| Compound | Space group | Functional | Result |
|---|---|---|---|
| Pt₆Cu₂In | P4₂/mnm | r2SCAN | average Bader volume per Pt atom 16.7 Å3; average Bader volume per Cu atom 10.6 Å3; average Bader volume per In atom 13.0 Å3 |
| Gd₄OsBr₄ | C2/c | r2SCAN+rVV10 | average Bader volume per Gd atom 19.8 Å3; average Bader volume per Os atom 33.3 Å3; average Bader volume per Br atom 35.0 Å3 |
| Zr₃RuZn₂ | P3̄m1 | r2SCAN | average Bader volume per Zr atom 15.2 Å3; average Bader volume per Ru atom 25.0 Å3; average Bader volume per Zn atom 18.7 Å3 |
| BiTeI | P6₃mc | r2SCAN+rVV10 | average Bader volume per Bi atom 26.6 Å3; average Bader volume per Te atom 43.0 Å3; average Bader volume per I atom 45.8 Å3 |
| Ba₆CuIn₂N | C2/m | r2SCAN | average Bader volume per Ba atom 33.6 Å3; average Bader volume per Cu atom 33.4 Å3; average Bader volume per In atom 68.2 Å3; average Bader volume per N atom 19.5 Å3 |
| La₄Ru₂Cu | Cm | r2SCAN | average Bader volume per La atom 27.1 Å3; average Bader volume per Ru atom 28.1 Å3; average Bader volume per Cu atom 26.5 Å3 |
| Y6CoS4 | Cmcm | r2SCAN | average Bader volume per Y atom 17.6 Å3; average Bader volume per Co atom 36.6 Å3; average Bader volume per S atom 26.7 Å3 |
| Mg15Cu | P-6m2 | r2SCAN | average Bader volume per Mg atom 13.6 Å3; average Bader volume per Cu atom 41.6 Å3 |
| C₈H₁₂HgN₂S₂ | C2/c | r2SCAN+rVV10 | average Bader volume per N atom 13.5 Å3; average Bader volume per H atom 5.6 Å3; average Bader volume per Hg atom 23.5 Å3; average Bader volume per C atom 10.1 Å3; average Bader volume per S atom 27.7 Å3 |
| V₆GaGe | Pm3̄ | r2SCAN | average Bader volume per V atom 12.1 Å3; average Bader volume per Ga atom 17.2 Å3; average Bader volume per Ge atom 18.6 Å3 |
| Au₂AlSn₂ | Cmc2₁ | r2SCAN | average Bader volume per Au atom 29.4 Å3; average Bader volume per Al atom 9.8 Å3; average Bader volume per Sn atom 25.6 Å3 |
| C2H5N5 | P21/c | r2SCAN+rVV10 | average Bader volume per C atom 6.5 Å3; average Bader volume per H atom 3.5 Å3; average Bader volume per N atom 13.8 Å3 |